Simulation summary

| formula | method | remark | r2SCAN activation energy for NH$_{3}$ dissociation from the gas phase [eV] | dissociation barrier of adsorbed NH$_{3}$ (r2SCAN) [eV] | r²SCAN transition state energy for dissociative chemisorption of NH$_{3}$ [eV] |
|---|---|---|---|---|---|
| AuCu3-type Sn$_{3}$La(1 1 1) surface | r²SCAN | on (111), N next to La, H to La and Sn | 0.80 | 1.61 | 0.8 |